Computed values

monoclinic Tl4Ge3Te8 (space group C2) / r²SCAN+rVV10 / unit cell volume 977.7 Å³ / number of atoms in the cell 30